Computed values

| Compound | Space group | Case | Method | Remark | Result |
|---|---|---|---|---|---|
| Mg2Rh | I4/mmm, #139 | - | r2SCAN+rVV10 | - | density ρ 5.02 g/cm^3; energy above the convex hull of competing phases -28 meV per atom; cohesive energy (E_coh) 3.55 eV per atom; density of states at the Fermi level 0.30 per eV per atom |
| beta-NaFeO2-type zinc germanium nitride | - | O-for-N substitution, lattice site 4a (0.1 0.14 0.39), host decomposition products as atomic reservoirs | r2SCAN with HSE06 band edges | - | formation energy at the VBM for charge state +1 -1.45 eV; formation energy at the VBM for charge state 0 1.78 eV; formation energy at the VBM for charge state -1 5.47 eV |
| PdSiTe3 | C2/m | - | r2SCAN+rVV10 | - | 11 component of the elastic stiffness tensor in Voigt notation 31.0 GPa; 12 component of the elastic stiffness tensor in Voigt notation 11.4 GPa; 13 component of the elastic stiffness tensor in Voigt notation 12.9 GPa; 22 component of the elastic stiffness tensor in Voigt notation 104 GPa; 23 component of the elastic stiffness tensor in Voigt notation 15.3 GPa; 33 component of the elastic stiffness tensor in Voigt notation 24.9 GPa |
| C14 NbMn2(10-11) surface | - | top layer half a layer of Mn, then 2 Mn | DFT-r2SCAN | - | magnetic moment within the atomic spheres of the uppermost Mn atoms 4.07 μ_B |
| δ-Ni2Si(001) on an orthorhombic SrCaSi(100) substrate | - | - | r2SCAN+rVV10 with HSE06 band edges | this method failed a lab check: a barrier's change between two metals on one substrate | n-type Schottky barrier height 0.42 eV; p-type Schottky barrier height 0.42 eV |
| Sr2ZnSbP | P21/m | Li on Zn's site | DD-RSH-CAM | - | charge-state transition level (0/1−) referenced to the VBM 0.01 eV; charge-state transition level (0/1−) under the CBM 1.12 eV |
| SiO2-Sc2O3-Al2O3 glass (molar ratio 82.4:12.9:4.7) | - | - | DFT-r2SCAN | a learned potential made the glass | computed band gap E_g including band-tail states 4.492 eV |
| cubic SnTe(110) covered by orthorhombic Sc2Se3(001) | - | - | r2SCAN+rVV10 | - | work of separation (WoS) 0.48 J/m^2; shortest interfacial contact distance 2.97 Å; interfacial dipole energy 0.30 eV |
| CsTmCdTe3 | Cmcm | - | r2SCAN+rVV10 shifted to the HSE06 gap | - | refractive index along the a axis at 589 nm 2.86; n_b(589 nm) 2.62; n_c(589 nm) 2.87 |
| Tl6Se2IBr2 | C2/m, #12 | - | r2SCAN+rVV10 | - | heat of formation -0.56 eV per atom |
| Rh4ScSn7 | Immm, #71 | close dopant pair | DFT-PBEsol | - | mean density of states in a window of roughly ±0.4 eV centred on E_F 0.419 states/eV per atom; energy of the pair relative to the two isolated defects 0.078 eV |
| ZrBr | R-3m | holes | HSE06 with spin–orbit coupling | - | maximum PF/τ at 600 K with a Seebeck coefficient of at least 100 μV/K in magnitude 9.0 ×10¹⁰ W/(m K² s) |
| Rb3Ca2PbF9 | P-3m1, #164 | - | DFT-r2SCAN | - | conduction-band density-of-states effective mass 1.6 m_e; effective density of states for electrons at T = 300 K 4.9e+19 cm^-3; E_CB2 − E_CB1 0.36 eV; m_h* 19 m_e; density-of-states mass m_d* for holes 17 m_e; 300 K effective density of valence-band states N_V 1.7e+21 cm^-3 |
| C20H24F6N6O2Si | P-1, #2 | - | r2SCAN+rVV10 | - | 24 component of the elastic stiffness tensor in Voigt notation 2.0 GPa; 25 component of the elastic stiffness tensor in Voigt notation -1.6 GPa; 26 component of the elastic stiffness tensor in Voigt notation -1.8 GPa; 34 component of the elastic stiffness tensor in Voigt notation 1.3 GPa; 35 component of the elastic stiffness tensor in Voigt notation 4.3 GPa; 36 component of the elastic stiffness tensor in Voigt notation 1.0 GPa |
| Au2Al | Pnma, #62 | - | DFT-r2SCAN | - | one-dimensional rms displacement of Au atoms at 298 K 0.105 Å; one-dimensional rms displacement of Al atoms at 298 K 0.109 Å |
| BiPdSbO6 | P-31c, #163 | - | r2SCAN with spin–orbit coupling | The undoped crystal's own electrons and holes change the coefficient by 10 μV/K or more up to 10¹⁸ per cm³ at 900 K, and the second set's often at heavier doping and lower temperature too. Those values hang on the gap, and on giving electrons and holes the same relaxation time. r2SCAN usually makes a gap too narrow. HSE06 gives these bands a gap of 2.10 eV | conductivity-to-relaxation-time ratio (undoped, a direction, 900 K) 0.0032 ×10¹⁸ per Ω m s; intrinsic c-axis conductivity per unit relaxation time (σ_c/τ) at T = 900 K 0.0062 ×10¹⁸ per Ω m s |
| Fr4KLiGa2F12 | R-3m | - | DFT-r2SCAN | - | mean Bader effective charge Q_B of Fr 0.94 e; mean Bader effective charge Q_B of K 0.90 e; mean Bader effective charge Q_B of Li 0.91 e; mean Bader effective charge Q_B of Ga 2.17 e; mean Bader effective charge Q_B of F -0.83 e |
| BaScBi2 | C2/m, #12 | - | r2SCAN+rVV10 | - | shear modulus G 18.9 GPa; Young modulus 48.7 GPa; Poisson's ratio (μ) 0.29; density ρ 6.98 g/cm^3; bulk modulus 37.9 GPa; elastic anisotropy (universal index) 0.72 |
| Ca3La4O9 | R3, #146 | - | DFT-r2SCAN | - | E above hull 186 meV per atom; cohesive energy (E_coh) 6.29 eV per atom; density ρ 4.88 g/cm^3 |
| iron vanadate (FeVO4) | Pnc2, #30 | - | r2SCAN+U | - | energy separation to the next valence band of the same spin 0.14 eV |
| Rb4Ca3Cl10 | I4/mmm, #139 | - | r2SCAN+rVV10 | has imaginary modes | most negative vibrational frequency of the lattice -54 cm^-1; frequency of the highest phonon mode 344 cm^-1; frequency of the highest longitudinal optical (LO) mode at the Γ point 344 cm^-1 |
| Rh4Hf3Te4 | P-43m | (310) surface | DFT-r2SCAN | - | valence band maximum below the vacuum level 4.06 eV |
| Pt14CuGe | Cmmm, #65 | - | DFT-r2SCAN | - | electronic density of states N(E_F) with SO coupling 0.85 per eV per atom |
| ZnAu2F8 | P21/c | - | DFT-r2SCAN | - | mean Bader effective charge Q_B of Zn 1.57 e; mean Bader effective charge Q_B of Au 1.58 e; mean Bader effective charge Q_B of F -0.59 e |